Simulation summary

When hexagonal RuZrSi in P-62m is calculated with r2SCAN meta-GGA, the conventional cell volume is 142.8 Å³ and the number of atoms in the cell is 9.
We ran r2SCAN meta-GGA on orthorhombic AlZnSr2 in Amm2 and found that its conventional cell volume (8 atoms) is 259.4 Å³ and its volume per atom is 32.42 Å³.
We ran CHGNet 0.3.0 (machine-learned potential) on cubic SrTiO3 in Pm-3m and found that its conventional cell volume is 61.35 Å³ and its number of formula units Z is 1.
When PdSn in Pnma is calculated with DFT (PBE), the conventional cell volume (8 atoms) is 159.7 Å³.
We ran r2SCAN meta-GGA on orthorhombic AlGaSrS4 in Fddd and found that its conventional cell volume (224 atoms) is 5291 Å³.
We ran r2SCAN0 on BiMg16Si7O31F in R3m and found that its conventional cell volume (hexagonal axes, 168 atoms) is 1614 Å³.
When orthorhombic AuGeTe in Pmn2_1 is calculated with r2SCAN+rVV10, the conventional cell volume (Z = 2) is 154.0 Å³ and the volume per atom is 25.66 Å³.
We ran DFT (PBEsol) on tetragonal Al2Co3W in P4/mmm and found that its conventional cell volume is 70.09 Å³, its number of atoms in the cell is 6 and its volume per atom is 11.68 Å³.
We ran DFT (PBEsol) on trigonal MoNbN2 in P-3m1 and found that its conventional cell volume (Z = 1) is 40.73 Å³ and its volume per atom is 10.18 Å³.
We ran RPBE on zinc-blende InP and found that its conventional cell volume (Z = 4) is 216.8 Å³ and its volume per atom is 27.10 Å³.
We ran r2SCAN meta-GGA on tetragonal TaScGe in I4/mmm and found that its conventional cell volume (12 atoms) is 226.9 Å³ and its volume per atom is 18.91 Å³.
We ran r2SCAN meta-GGA on monoclinic Zr5NbN5 in C2/m and found that its conventional cell volume is 283.5 Å³, its number of atoms in the cell is 22 and its volume per atom is 12.89 Å³.
When cubic ordered MgSe0.75S0.25 in P-43m is calculated with HSE06 hybrid DFT, the conventional cell volume is 202.4 Å³ and the number of atoms in the cell is 8.
When rhombohedral PbRb2Se2O8 in R-3m is calculated with OFR2, the conventional cell volume (hexagonal axes) is 627.6 Å³ and the number of atoms in the cell is 39.
We ran r2SCAN+rVV10 on La4SnSe3 in I4/mmm and found that its conventional cell volume (16 atoms) is 480.6 Å³.
We ran DFT (PBE) on Co2RuPtSi8 in Pmm2 and found that its conventional cell volume is 171.0 Å³ and its number of atoms in the cell is 12.